Simulation summary

B2 AlRu by PBEsol+DMFT -> Sommerfeld coefficient γ 4.554 mJ/(mol K²)